First-principles data

At the DFT-HSE06 level, FrTlF3 in Fm-3m shows a calculated energy band gap of 3.45 eV.

According to DFT-r2SCAN, Cu1 Ge1 In2 O6 in No. 1 has a rate of change of the band gap with pressure of -11.8 meV/GPa, a calculated slope of Eg versus the natural logarithm of volume of 1.89 eV, a calculated change in the smallest direct energy gap per unit volumetric strain of 1.65 eV, a d ln M/d ln V of 0.12 and a bulk modulus of elasticity of 160 GPa.

At the DFT-r2SCAN level, MgCu2-type LaCo2 (remark: without LO-TO splitting) shows a highest phonon wavenumber at q = 0 (without LO–TO splitting) of 211 1/cm.

According to DFT-HSE06, an Ag1 La5 Zn4(110) slab in No. 123 (film 10.5 angstroms in thickness) (remark: doubtful: the cells may differ in a second way, such as a distortion that only some of them made, so their differences needn't come from the stated change) has a WF of 2.92 eV.